Calculated properties

- tetragonal Cu2ScIn5P4S4 (I-42m, #121): MACE-MPA-0 (machine-learned potential) volume of the unit cell (Z = 2) 774.0 Å³, volume per atom 24.19 Å³
- CsAlF4 (P4/mmm): PET-OMat-S+D3(BJ) (machine-learned potential) unit cell volume 91.94 Å³, number of atoms in the cell 6, volume per atom 15.32 Å³
- hexagonal Co3Au (P63/mmc, #194): DFT-r2SCAN volume of the unit cell (Z = 2) 100.6 Å³, volume per atom 12.57 Å³
- Na2WO4 (Fd-3m): DFT-HSE06 cell volume 765.5 Å³, number of atoms in the cell 56, volume per atom 13.67 Å³
- orthorhombic CdSnS2 (Amm2, #38): rev-vdW-DF2 volume of the unit cell 190.0 Å³, number of atoms in the cell 8, volume per atom 23.75 Å³
- triclinic CsPd14AgBS2 (P1, #1): DFT-r2SCAN cell volume V 343.7 Å³, number of atoms in the cell 19
- In4NP2As (I-42m): DFT-PBEsol unit-cell volume (Z = 4) 738.5 Å³, volume per atom 23.08 Å³
- orthorhombic CdHg2ZnTe4 (Amm2, #38): DFT-PBEsol unit-cell volume 523.0 Å³, number of formula units Z 2
- monoclinic SrLaAuTe3 (P21/m, #11): r²SCAN+rVV10 cell volume V (12 atoms) 398.6 Å³
- rhombohedral WAl2C2O (R3m, #160): DFT-r2SCAN volume of the conventional unit cell (hexagonal axes) 198.9 Å³, number of formula units Z 3, volume per atom 11.05 Å³
- orthorhombic CaGaSi (Pmmm, #47): optPBE-vdW unit cell volume 131.0 Å³, number of atoms in the cell 6, volume per atom 21.84 Å³
- orthorhombic K3Hg2Bi3 (Cmcm, #63): r²SCAN+rVV10 unit cell volume (32 atoms) 1087 Å³
- tetragonal K2SrSiO4 (I-42m, #121): SevenNet-l3i5 (machine-learned potential) conventional cell volume 277.7 Å³, number of atoms in the cell 16, volume per atom 17.36 Å³
- UPuRuPd (F-43m): DFT-r2SCAN unit-cell volume 277.6 Å³, number of formula units Z 4
- cubic Ta3S (Pm-3n, #223): DFT-PBEsol unit cell volume 128.4 Å³, number of formula units Z 2
- K3AgC4N4 (R3c): PET-OMat-S (machine-learned potential) volume of the unit cell (hexagonal axes, 72 atoms) 1537 Å³